DFT results

Calculations on Rb3P6N11 (P4_132) (at 300 kelvin) with r²SCAN yield a κL of 2.5 W/(m K), a lattice thermal conductivity κ_pure of isotopically pure material of 2.5 W/(m K), a phonon thermal conductivity for a grain size of 100 nm of 1.9 W/(m K), a thermal diffusivity α (lattice only) of 1.5 mm²/s, a CV of 1.70 MJ/(m³ K) and a Cv-weighted anharmonic phonon linewidth as % of frequency of 0.90.

With r²SCAN+rVV10 shifted to the HSE06 gap, we obtain for InLiRb2P2 (Ibam) a n (E ∥ a, λ = 589 nm) of 2.96, a n (E ∥ b, λ = 589 nm) of 2.80 and a c-axis refractive index at 589 nm of 3.06.

With r²SCAN, we obtain for La2Ni3IrGe4 (P-4m2) a n(Ir 5d) per atom summed over filled states of 8.0, an EF-referenced center of mass of the occupied Ir 5d partial DOS of -3.08 eV, a n(Ge 4s) per atom summed over filled states of 1.4, an EF-referenced center of mass of the occupied Ge 4s partial DOS of -9.04 eV, a n(Ge 4p) per atom summed over filled states of 2.9 and an EF-referenced center of mass of the occupied Ge 4p partial DOS of -3.43 eV.

With r²SCAN+rVV10, we obtain for orthorhombic SrCaGe (101) deposited on orthorhombic BiVO4 (001) an interface separation energy of 1.79 J m⁻², a minimum distance across the interface d_min of 2.34 Å and a dipole potential step across the interface of -2.23 eV.

Calculations on LaK2RbI6 (R3) with r²SCAN+rVV10 yield a calculated minimum direct band gap with spin-orbit coupling of 3.39 eV.

Calculations on Sr incorporated on the Ba sublattice (Sr_Ba) in InPt4Ba (F-43m) (site fraction 1/4) with r²SCAN yield an electronic density of states near the Fermi level (within about 0.4 eV) of 0.347 states/eV per atom.

With r²SCAN, we obtain for the (100) surface of GdPt2Ge2 (P4/nmm) (6.4 Å film) a magnetic moment per atom of 1.46 μB per atom.

Calculations on Al5Rh4Zr (P4/mmm) with r²SCAN yield a zirconium electric field gradient (Vzz) of 3.91 ×10²¹ V/m², an EFG asymmetry parameter η at the Zr site of 0.00, an absolute value of the nuclear quadrupole coupling constant of zirconium of 16.6 MHz and a highest zero-field quadrupole resonance frequency of the Zr nuclei of 4.99 MHz.

Calculations on BaAu2Ga2 (I4/mmm) (+0.75% uniaxial strain along [001]) with r²SCAN yield a minimum optical phonon frequency ω_min at the Γ point (imaginary modes negative) of 56.69 cm⁻¹.

With r²SCAN+rVV10, we obtain for La6SiAs2Se3 (C2/m) an orbital-resolved DOS at EF for La 5d (eV⁻¹ per La atom) of 0.50, an orbital-resolved DOS at EF for La 4f (eV⁻¹ per La atom) of 0.074, an orbital-resolved DOS at EF for Si 3p (eV⁻¹ per Si atom) of 0.13, an orbital-resolved DOS at EF for As 4s (eV⁻¹ per As atom) of 0.001, an orbital-resolved DOS at EF for As 4p (eV⁻¹ per As atom) of 0.063 and an orbital-resolved DOS at EF for Se 4p (eV⁻¹ per Se atom) of 0.052.

Calculations on RuTi7 (I4/mmm) with PET-OMat-S (machine-learned potential) yield a heat of formation of -0.13 eV atom⁻¹.

Calculations on GdBaTe2 (P6_3/mmc) with r²SCAN yield an elastic shear modulus of 23 GPa and an elastic modulus of 58 GPa.